Na2In [#20], (001) surface, outermost layer Na, subsurface Na and In
functional: r2SCAN meta-GGA
E_vac − E_F: 2.7 eV

tetragonal Heusler Rh2FeSn, (101) surface, outermost layer Sn, subsurface Rh
functional: r2SCAN meta-GGA
E_vac − E_F: 4.5 eV